Simulation summary

## Ag2HgSnS4 [No. 121]
HSE06 results
conventional cell volume: 398.2 Å³
number of atoms in the cell: 16